First-principles data

Task: estimate the r²SCAN result for orthorhombic Rh₂Cu₃Zn₃ (Pmmm).
Answer: intrinsic resistivity at 300 K 7.0 μΩ-cm

Task: estimate the PBEsol result for tetragonal W₂MoPt (P4/mmm).
Answer: intrinsic resistivity at 300 K 13.4 μΩ-cm

Q: What does PBEsol give for α-titanium (+1.5% biaxial strain in the (10-10) plane, other dimensions held)?
A: The intrinsic resistivity at 300 K is 52.1 μΩ-cm.
In the lab, unstrained Ti (α, hcp, P63/mmc) shows a resistivity of 42 μΩ cm (293 K).

Q: What does r²SCAN give for tetragonal SrGa₃Si (I4mm) (on the lattice of SrAl3Si)?
A: The intrinsic resistivity at 300 K is 22.6 μΩ-cm.

Q: What does r²SCAN give for hexagonal SrPtAs (P6₃/mmc)?
A: The intrinsic resistivity at 300 K is 48.0 μΩ-cm.

Q: What does PBEsol give for orthorhombic BaSrZnGe (Amm2) (on the lattice of BaSrSnGe) (remark: doubtful)?
A: The intrinsic resistivity at 300 K is 283.9 μΩ-cm.

Q: What does r²SCAN give for orthorhombic Sc₃Cu₄Si₄ (Immm)?
A: The intrinsic resistivity at 300 K is 17.0 μΩ-cm.

Task: estimate the r²SCAN result for tetragonal SrAuPtSi₂ (I4̄m2) (on the lattice of SrAuCuSi2).
Answer: intrinsic resistivity at 300 K 29.0 μΩ-cm

Q: What does PBEsol give for Ba2NiGe (R3m) (on the lattice of Ba2PdGe) (remark: doubtful)?
A: The intrinsic resistivity at 300 K is 86.6 μΩ-cm.

Task: estimate the PBEsol result for TaZrCN (P63mc).
Answer: intrinsic resistivity at 300 K 27.5 μΩ-cm

Q: What does r²SCAN give for tetragonal Na₂CaAu₂ (P4₂/mnm)?
A: The intrinsic resistivity at 300 K is 29.0 μΩ-cm.